First-principles data

## V3TaP2 (space group I4mm)
LDA results
volume of the conventional unit cell (Z = 2): 155.1 Å³

## RbCl2 (space group P-1)
PBEsol results
volume of the conventional unit cell: 208.4 Å³
number of formula units Z: 2
volume per atom: 34.73 Å³

## Ni2Mo2W (space group C2/m)
PBE results
volume of the conventional unit cell (Z = 2): 139.2 Å³

## AgCdInSe3 (space group Cm)
PBEsol results
volume of the conventional unit cell: 331.3 Å³
number of atoms in the cell: 12

## ZnCuPdLa (space group R3m)
optB88-vdW results
volume of the conventional unit cell (hexagonal axes): 247.7 Å³
number of formula units Z: 3

## NaSmSe2 (space group R-3m)
r²SCAN+rVV10 results
volume of the conventional unit cell (hexagonal axes): 313.9 Å³
number of atoms in the cell: 12

## Ga2In2PAs3 (space group R3m)
PBEsol results
volume of the conventional unit cell (hexagonal axes, 24 atoms): 593.5 Å³

## ThUCoRu5 (space group P4/mmm)
PBE results
volume of the conventional unit cell: 130.3 Å³
number of formula units Z: 1